Calculated properties

SnC (P6₃mc, No. 186) by MACE-MPA-0 (machine-learned potential) => conventional cell volume (8 atoms) 129.5 Å³
CaTa2O6 (Pnma) by r2SCANh => conventional cell volume 444.2 Å³, number of formula units Z 4
Rb3LaF6 (P-3m1) by r2SCAN => conventional cell volume 413.2 Å³, number of formula units Z 2
La₆ZnBi₂ (P-62m, No. 189) by r2SCAN => conventional cell volume 298.8 Å³, number of formula units Z 1